First-principles data

According to r2SCAN meta-GGA, tetragonal intermetallic LuPd5Al4 in P4/mmm has a unit cell volume of 152.3 Å³ and a number of atoms in the cell of 10. At the DFT (PBEsol) level, tetragonal Rb2Li2STe in P4mm shows a unit cell volume of 162.7 Å³ and a number of formula units Z of 1. At the PET-OMat-S (machine-learned potential) level, layered perovskite Sr2Nb2O7 in Cmc21 shows a unit cell volume (44 atoms) of 636.9 Å³ and a volume per atom of 14.48 Å³. According to HISS, TiCu2Ga in F-43m has a unit cell volume (Z = 4) of 215.7 Å³. According to HSE06 hybrid DFT, tetragonal cesium lead chloride Cs2PbCl4 in I4/mmm has a unit cell volume of 565.3 Å³, a number of formula units Z of 2 and a volume per atom of 40.38 Å³. At the r2SCAN meta-GGA level, AuNbI6 in R-3 shows a unit cell volume (hexagonal axes, Z = 3) of 860.2 Å³ and a volume per atom of 35.84 Å³. According to EAM (force field), Cu2NiAg3Al2 in Pm has a unit cell volume (Z = 1) of 122.3 Å³. At the DFT (PBE) level, tetragonal barium palladium selenide BaPdSe2 in I-42d shows a unit cell volume (16 atoms) of 421.6 Å³ and a volume per atom of 26.35 Å³. At the PET-OMAD-S (machine-learned potential) level, trigonal cesium potassium phosphide CsK5P2 in P3m1 shows a unit cell volume of 285.5 Å³, a number of formula units Z of 1 and a volume per atom of 35.69 Å³. At the PET-OMat-S (machine-learned potential) level, trigonal vanadium tantalum phosphide VTaP2 in P-3m1 shows a unit cell volume (Z = 1) of 58.51 Å³. According to r2SCAN meta-GGA, rhombohedral strontium oxide Sr4O3 in R-3m has a unit cell volume (hexagonal axes, Z = 3) of 446.7 Å³. According to HSE06 hybrid DFT, cubic potassium lithium antimonide K2LiSb in F-43m has a unit cell volume of 489.0 Å³, a number of atoms in the cell of 16 and a volume per atom of 30.56 Å³.